First-principles data

r2SCAN gives Sc$_5$Y$_{10}$TlK$_{14}$S$_{30}$ (C2/m, monoclinic) a calculated band gap of 2.5 eV.
HSE06 predicts that Pa$_2$CrCaO$_8$ (Cmmm, orthorhombic) has a calculated band gap of 2.2 eV.
r2SCAN gives PtZn$_3$Sm$_4$Ba$_4$O$_{15}$ (P6$_3$mc, hexagonal) a mean electron mass of 7.40 m_e.
r2SCAN+rVV10 with HSE06 band edges predicts that a F-on-S substitution in ZnCd$_2$Se$_2$S (Cmc2$_1$, orthorhombic) (at the chemical potential limit most favorable to the defect) has a formation energy with Fermi level in mid gap of 0.62 eV.
HSE06 gives neutral Te on the Hg site (site 1 of 2) in GaHg$_2$CuTe$_4$ (I$\bar{4}$, tetragonal) (32-atom host supercell, chemical potentials taken from the elemental phases) (remark: doubtful: it includes the strain energy of another functional's geometry) a defect formation energy of 2.1 eV.
PBEsol gives a Ge-on-Sb substitution (4-fold site) in BiAg$_4$Sr$_2$Sb$_3$ (P$\bar{4}$m2, tetragonal) (substitution level 1/12) (remark: doubtful) a substitution energy of 0.2 eV.
PBE gives neodymium dititanate (P2$_1$, monoclinic) an electronic permittivity of 5.44.
r2SCAN predicts that AuPdMgBa (R3m, rhombohedral) has a nearest neighbours (Mg–Pd) of 2.71 Å, a nearest neighbours (Mg–Au) of 2.75 Å and a nearest neighbours (Ba–Pd) of 3.33 Å.
r2SCAN+U predicts that PuCrRa$_2$O$_6$ (Fm$\bar{3}$m, cubic) has an energy above hull of 3 meV/atom, a density of 9.51 g/cm³ and a formation energy with spin-orbit coupling of -3.013 eV/atom.
r2SCAN gives BaUTeO6 (P-31c) an energy above hull of 148 meV/atom, a cohesive energy of 5.49 eV/atom, a density of 6.20 g/cm³ and a formation energy with spin-orbit coupling of -2.529 eV/atom.
r2SCAN with HSE06 band edges predicts that interstitial H in CaBa$_2$C$_6$O$_6$N$_6$ (R$\bar{3}$, rhombohedral) has a transition level above valence band (+1/-1) of 3.78 eV and a transition level below conduction band (+1/-1) of 2.25 eV.
rigid-ion Morse (force field) gives Zn2SiO4-III (Pnma) (remark: without LO-TO splitting) a top optical phonon of 919 cm-1.
vdW-DF-C09 gives a Sr-on-Ba substitution in Sn$_3$BaO$_4$ (P$\bar{6}$2c, hexagonal) (Sr doping level: 16.7%) a calculated widest gap near the Fermi level of 1.797 eV and a calculated gap between filled and empty levels of 1.797 eV.
r2SCAN predicts that Pt$_2$MoGeSi$_2$ (Pmc2$_1$, orthorhombic) has an energy of formation of -0.5 eV/atom.
r2SCAN gives Rh$_2$FeSe$_4$ (C2/m, monoclinic) a bulk over shear modulus of 2.16, a longitudinal sound speed of 4.24 km/s, a transverse sound speed of 2.27 km/s, a mean sound speed of 2.53 km/s, a Debye temperature of 282 K and a minimum lattice thermal conductivity of 0.68 W/(m K).
r2SCAN+rVV10 predicts that a film of zinc selenide (110) on lanthanum gallate (001), lattice match 2 has a work of separation of 1.21 J/m², a shortest distance across of 2.00 Å and an interface dipole of 1.15 eV.
HSE06 gives Ga on Sn's site in SnF4 (I4/mmm) (remark: further charges may be stable) a transition level above valence band (0/-1) of 1.32 eV and a transition level below conduction band (0/-1) of 4.35 eV.
r2SCAN gives Sn$_2$ZnY$_6$ (P$\bar{6}$2m, hexagonal) a states at Fermi level with spin-orbit coupling of 0.52 per eV per atom.
HSE06 predicts that a defect pair of a C-on-N substitution and an In-on-Ga substitution in hexagonal gallium(III) nitride has a net spin moment (charge 0) of 1 μB.
r2SCAN gives AlPd$_6$Y$_{12}$ (Im$\bar{3}$, cubic) a plasma frequency of 1.43 eV, a rms Fermi velocity of 1.62 ×10⁵ m/s and a resistivity times mean free path of 40.9 ×10⁻¹⁶ Ω m².
r2SCAN+rVV10 gives ZrSrBr$_6$ (C2/m, monoclinic) a mean electron mass of 2.00 m_e.
r2SCAN+rVV10 gives P213 CoSi(110) on Pnma YF3(010) (remark: this method failed a lab check: work of separation) a work of separation of 0.268 J/m².
r2SCAN predicts that Sn$_2$Li$_4$Na$_3$ (P$\bar{3}$m1, trigonal) has an interband ε2 (0.5 eV) of 18, an interband ε2 (0.75 eV) of 5.4, an interband ε2 (1 eV) of 2.8, an interband ε2 (1.25 eV) of 10, an interband ε2 (1.5 eV) of 27 and an interband ε2 (2 eV) of 8.1.
HSE06 predicts that K$_3$SbBr$_6$ (P2$_1$/c, monoclinic) has a calculated least direct gap of 3.87 eV, a calculated band gap with spin-orbit coupling of 3.57 eV and a calculated least direct gap with spin-orbit coupling of 3.65 eV.